DFT results

orthorhombic Pt1 Sr1 Zn1 in Pnma; SevenNet-l3i5 (machine-learned potential); unit cell volume 268.1 Å³; number of formula units Z 4
triclinic cupric tungstate; vdW-DF-cx; unit cell volume (Z = 2) 133.0 Å³; volume per atom 11.08 Å³
tetragonal Hf1 Hg2 Zr1 in P4mm; rev-vdW-DF2; unit cell volume 86.71 Å³; number of formula units Z 1
tetragonal O4 Pt1 Sn1 in I4_1md; r²SCAN; unit cell volume (Z = 4) 275.8 Å³
monoclinic C1 Ga1 Mn1 Sc2 in C2/m; PET-OMat-S (machine-learned potential); unit cell volume 152.6 Å³; number of atoms in the cell 10
TaNiCuAl in F-43m; DFT-LDA; unit cell volume 206.2 Å³; number of atoms in the cell 16
elpasolite Cs2KScCl6 in Fm-3m; GGA-PBEsol; unit cell volume (Z = 4) 1266 Å³; volume per atom 31.65 Å³
monoclinic InTe (indium(II) telluride) in C2/m; rev-vdW-DF2; unit cell volume 850.7 Å³; number of atoms in the cell 24